We ran DFT-r2SCAN on Al1 Nb1 O4 (Pbcn) (absolute temperature 300 K) and found that its frequency at which the normalised accumulated lattice thermal conductivity for 100 nm crystallites reaches 50% is 139 cm-1 and its frequency at which the normalised accumulated lattice thermal conductivity for 100 nm crystallites reaches 90% is 358 cm-1. When Ba3 Mn1 Nb2 O9 (P-3m1) (absolute temperature 300 K) is calculated with r²SCAN+U, the frequency at which the normalised accumulated lattice thermal conductivity for 100 nm crystallites reaches 50% is 100 cm-1 and the frequency at which the normalised accumulated lattice thermal conductivity for 100 nm crystallites reaches 90% is 296 cm-1. We ran r²SCAN+U on MgMnGe2O6 (C2/c) (at 600 K) and found that its frequency at which the normalised accumulated lattice thermal conductivity for 100 nm crystallites reaches 50% is 82 cm-1 and its frequency at which the normalised accumulated lattice thermal conductivity for 100 nm crystallites reaches 90% is 256 cm-1. When Ca3 O6 Ru1 (P21/c) (absolute temperature 600 K) is calculated with DFT-r2SCAN, the frequency at which the normalised accumulated lattice thermal conductivity for 100 nm crystallites reaches 50% is 75 cm-1 and the frequency at which the normalised accumulated lattice thermal conductivity for 100 nm crystallites reaches 90% is 302 cm-1.